First-principles data

Formula	Symmetry	Case	Method	Result
Sn3AgSr2	No. 8	-	PBEsol	lowest ω_opt(Γ) (< 0 if imaginary) 50.41 cm⁻¹; total EPC strength λ 1.244; 300 K electron mean free path 2.171 nm
Pd2GeSi	No. 225	-	PBEsol	lowest ω_opt(Γ) (< 0 if imaginary) 109.0 cm⁻¹
Al4Ga2PdLa	No. 123	-	HSE06	lowest ω_opt(Γ) (< 0 if imaginary) 77.61 cm⁻¹
hexagonal titanium diboride	-	-2.25% uniaxial strain along [11-20], other dimensions held	CHGNet 0.3.0 (machine-learned potential)	lowest ω_opt(Γ) (< 0 if imaginary) 228.5 cm⁻¹
Sr2Zn2GeSn	No. 187	-	HSE06	lowest ω_opt(Γ) (< 0 if imaginary) 66.57 cm⁻¹
In4HgSb4S	No. 160	-	PBEsol	lowest ω_opt(Γ) (< 0 if imaginary) 16.51 cm⁻¹
InAg4Y3O8	No. 166	-	PBEsol	lowest ω_opt(Γ) (< 0 if imaginary) 14.18 cm⁻¹; relative permittivity εr (electronic contribution, averaged over directions) 5.303; directionally averaged long-wavelength refractive index 2.303
CuLaP	No. 109	-	PET-MAD-S 1.6 (machine-learned potential)	lowest ω_opt(Γ) (< 0 if imaginary) 89.98 cm⁻¹
Ga2In2SbAs3	No. 160	-	PBEsol	lowest ω_opt(Γ) (< 0 if imaginary) 34.15 cm⁻¹; average lattice thermal conductivity at 300 K 12.96 W/mK; 300 K lattice thermal conductivity (LTC) transverse to the c axis 13.86 W/mK; κl,avg (300 K, no isotope scattering) 13.05 W/mK
ZrPtO4	I41md	-	SevenNet-l3i5 (machine-learned potential)	lowest ω_opt(Γ) (< 0 if imaginary) 82.74 cm⁻¹
TaAl2C3	No. 164	+2% biaxial strain in the (10-10) plane	PBEsol	lowest ω_opt(Γ) (< 0 if imaginary) 40.83 cm⁻¹
SnZnTi2	No. 123	-	PBEsol	lowest ω_opt(Γ) (< 0 if imaginary) 150.4 cm⁻¹
Fr2CsAuF6	Fm-3m	-	PET-MAD-S 1.6 (machine-learned potential)	lowest ω_opt(Γ) (< 0 if imaginary) -70.32 cm⁻¹
Rh2LaBaGe2	No. 99	-	PBEsol	lowest ω_opt(Γ) (< 0 if imaginary) 83.51 cm⁻¹; ρph(300 K) in the ab plane 52.84 micro-ohm cm; ρc (phonon-limited, 300 K) 81.14 micro-ohm cm; total EPC strength λ 0.287; 300 K electron mean free path 5.744 nm
Pb2KCs2Cl8	No. 2	-	PET-MAD-S 1.6 (machine-learned potential)	lowest ω_opt(Γ) (< 0 if imaginary) 30.33 cm⁻¹
IrLaSiO	No. 129	-	HSE06	lowest ω_opt(Γ) (< 0 if imaginary) 99.93 cm⁻¹
Pb3Si5	No. 121	-	HSE06	lowest ω_opt(Γ) (< 0 if imaginary) 54.02 cm⁻¹
Pt3TeS2Se3	No. 8	-	rVV10	lowest ω_opt(Γ) (< 0 if imaginary) 65.27 cm⁻¹
GaTa3	No. 123	-	GAM	lowest ω_opt(Γ) (< 0 if imaginary) 129.0 cm⁻¹
Ti2SSe3	P-1	-	rVV10	lowest ω_opt(Γ) (< 0 if imaginary) 28.35 cm⁻¹
Au3Hf2Mg	No. 123	at 10 GPa	r²SCAN	lowest ω_opt(Γ) (< 0 if imaginary) 61.97 cm⁻¹
Zn3CuTe4	No. 215	+1% biaxial strain in the (110) plane	PBEsol	lowest ω_opt(Γ) (< 0 if imaginary) 55.55 cm⁻¹
GaNi2V	No. 225	-	HSE12s	lowest ω_opt(Γ) (< 0 if imaginary) 164.8 cm⁻¹
Al4BSb5	No. 160	-	PET-MAD-S 1.6 (machine-learned potential)	lowest ω_opt(Γ) (< 0 if imaginary) 38.96 cm⁻¹
LuSbTe	I4/mmm	-	MACE-MPA-0 (machine-learned potential)	lowest ω_opt(Γ) (< 0 if imaginary) 29.73 cm⁻¹
Sr6ZrO8	Fm-3m	at 2 GPa	PBEsol	lowest ω_opt(Γ) (< 0 if imaginary) 70.51 cm⁻¹; average lattice thermal conductivity at 300 K 5.528 W/mK; κl,avg (300 K, no isotope scattering) 5.543 W/mK
Mo2VTi2	No. 166	-	PBEsol	lowest ω_opt(Γ) (< 0 if imaginary) 180.4 cm⁻¹
D022 NbPd3	I4/mmm	+5.4% shear strain between [110] and [001]	PBEsol	lowest ω_opt(Γ) (< 0 if imaginary) 140.9 cm⁻¹
GaAlB3N5	R3m	-	HSEsol	lowest ω_opt(Γ) (< 0 if imaginary) 130.8 cm⁻¹
Al3ScO6	No. 187	-	SevenNet-l3i5 (machine-learned potential)	lowest ω_opt(Γ) (< 0 if imaginary) -161.4 cm⁻¹
CdI2-type SiS2	P-3m1	+2.25% uniaxial strain along [11-20], other dimensions held	rev-vdW-DF2	lowest ω_opt(Γ) (< 0 if imaginary) 223.4 cm⁻¹
lithium azide	No. 12	-	PBEsol	lowest ω_opt(Γ) (< 0 if imaginary) 115.0 cm⁻¹